Calculated properties

| formula | space group | functional | remark | result |
|---|---|---|---|---|
| Ca3CdRu2Zn6 | R3m, no. 160 | DFT-r2SCAN | - | density 6.399 g/cm³; mean distance to the nearest neighbour 2.763 Å; lattice constant a 5.384 Å; lattice constant c 25.65 Å; mean distance from Ca to its 16 nearest neighbours 3.170 Å; mean distance from Cd to its 16 nearest neighbours 3.150 Å |
| YPS | Pnma, no. 62 | DFT-r2SCAN | - | density 4.20 g/cm³; energy above competing phases -41 meV/atom; cohesive energy 5.29 eV/atom |
| CoNi2 | Immm, no. 71 | DFT-r2SCAN | - | density 9.24 g/cm³; energy above competing phases 6 meV/atom; cohesive energy 4.69 eV/atom; states at Fermi level 0.75 per eV per atom |
| TiSe2S | P21/m, no. 11 | DFT-r2SCAN | - | density 4.35 g/cm³; energy above competing phases 42 meV/atom; cohesive energy 4.18 eV/atom |
| Zr2GeAsTe2 | P-4m2, no. 115 | optB86b-vdW | - | density 6.98 g/cm³; energy above competing phases 12 meV/atom; states at Fermi level 0.28 per eV per atom |
| amorphous Al78Hf16Ta6 oxide | - | r²SCAN+rVV10 | a learned potential made the glass | density 4.98 g/cm³ |
| amorphous Hf57Nb43 oxide | - | r²SCAN+rVV10 | a learned potential made the glass | density 7.068 g/cm³; Young's modulus 117.798 GPa; mean coordination of the cations 6.116; mean bond length 2.059 Å; formation energy -3.314 eV/atom |
| amorphous Sb34Ge29Se37 | - | r²SCAN+rVV10 | a learned potential made the glass | density 5.299 g/cm³; Young's modulus 30.1 GPa; mean coordination 2.97; mean bond length 2.617 Å; formation energy -0.0468 eV/atom |
| LaAg3Sb2 | P2/c, no. 13 | r²SCAN+rVV10 | - | density 8.33 g/cm³; energy above competing phases 72 meV/atom; cohesive energy 3.72 eV/atom |
| ordered Mg0.2Cd0.8Te | I-4, no. 82 | DFT-r2SCAN | - | density 5.284 g/cm³; mean distance to the nearest neighbour 2.818 Å; lattice constant a 10.34 Å; lattice constant c 6.539 Å; mean distance from the Te site to its 4 nearest neighbours 2.831 Å |
| Ag2SnTeS2 | Cmc21, no. 36 | r²SCAN+rVV10 | - | density 5.45 g/cm³; energy above competing phases 79 meV/atom; cohesive energy 3.30 eV/atom |
| LaFe2Al | Pmma, no. 51 | DFT-r2SCAN | - | density 6.02 g/cm³ |
| CaMn2Ge2 | I4/mmm, no. 139 | DFT-r2SCAN | - | density 5.19 g/cm³; energy above competing phases -75 meV/atom; cohesive energy 3.78 eV/atom; states at Fermi level 0.25 per eV per atom |
| YbS2 | Pa-3 | DFT-r2SCAN | - | density 5.63 g/cm³; energy above competing phases 200 meV/atom; cohesive energy 4.18 eV/atom |
| Ge5Te6 | C2/m, no. 12 | DFT-r2SCAN | - | density 5.50 g/cm³; energy above competing phases 59 meV/atom; cohesive energy 3.00 eV/atom |
| La3TaN4 | C2/m, no. 12 | DFT-r2SCAN | - | density 8.67 g/cm³; energy above competing phases 88 meV/atom; cohesive energy 6.30 eV/atom; states at Fermi level 0.27 per eV per atom |